orthorhombic Sr₂ZrSe₄ in Pnma by r2SCAN meta-GGA => E_form -1.97 eV per atom
trigonal Y₃ScC₂Te₂ in P3m1 by DFT (PBEsol) => E_form -0.92 eV per atom
tetragonal Li₅PSe in P4/mmm by MACE-MPA-0 (machine-learned potential) => E_form -0.88 eV per atom
La8Te3S9 in C2 by PET-OMat-S+D3(BJ) (machine-learned potential) => E_form -2.02 eV per atom
Co₀.₇₅Zn₀.₂₅PtF₆ in R3̄, random alloy by r2SCAN+U => E_form -1.91 eV per atom
rhombohedral K₇BaLu₂B₁₅O₃₀ in R32 by r2SCAN meta-GGA => E_form -2.73 eV per atom
Sc2InGaN4 in Imm2 by PET-OMat-S (machine-learned potential) => E_form -0.91 eV per atom
cubic Sr₆ThO₈ in Fm3̄m by r2SCAN meta-GGA => E_form -3.15 eV per atom